Simulation summary

* C16H14BN6Tl (P2_1): r2SCAN+rVV10 electron effective mass m* 3.50 m_e
* LiMnAsO7C (P2_1): r2SCAN+U electron effective mass m* 0.93 m_e
* gamma-lithium thiophosphate: DFT (r2SCAN) electron effective mass m* 1.00 m_e
* RbAuF6 (R-3): vdW-DF-C09 (remark: doubtful) electron effective mass m* 5.60 m_e
* cesium bismuth molybdate (P-3): DFT (r2SCAN) electron effective mass m* 3.00 m_e
* C13H13N5O6 (P-1): r2SCAN+rVV10 electron effective mass m* 10.00 m_e
* TlKGeF6 (P312): DFT (r2SCAN) electron effective mass m* 0.74 m_e
* NbSrSbO6 (Cm): optB86b-vdW electron effective mass m* 0.72 m_e
* HgK2Cl4 (C2/m): DFT (PBEsol) electron effective mass m* 0.45 m_e
* CdPoI (C2/m): r2SCAN+rVV10 electron effective mass m* 0.23 m_e
* Sn2Ir2SeS (Pc), -2.4% equibiaxial strain in (010): DFT (r2SCAN) electron effective mass m* 1.91 m_e
* LaKFr2F6 (Fm-3m): DFT (r2SCAN) electron effective mass m* 0.44 m_e